DFT results

[r2SCAN] Ba2MgAgAu (P4/nmm): E_hull = 34 meV per atom, E_coh = 2.84 eV atom⁻¹, D(EF) = 0.67 per eV per atom, unenhanced Sommerfeld coefficient γ = 7.90 mJ/(mol K²), theoretical density = 5.76 g/cm^3, formation energy per atom including spin-orbit coupling = -0.420 eV atom⁻¹
[r2SCAN] Sr3CaNi (P21/m): E_hull = 89 meV per atom, E_coh = 2.38 eV atom⁻¹, D(EF) = 0.71 per eV per atom, unenhanced Sommerfeld coefficient γ = 8.40 mJ/(mol K²), theoretical density = 2.76 g/cm^3
[r2SCAN] eta2-CuAl: E_hull = 0.0 meV per atom, E_coh = 3.98 eV atom⁻¹, D(EF) = 0.19 per eV per atom, unenhanced Sommerfeld coefficient γ = 0.92 mJ/(mol K²), theoretical density = 5.49 g/cm^3 [experiment: density 5.31 g/cm³ (η)]
[r²SCAN+rVV10] amorphous Ge50Te30Se20 (remark: a learned potential made the glass): phonon contribution to the entropy at 300 K = 5.20 k_B per atom, zero-point energy = 23.1 meV per atom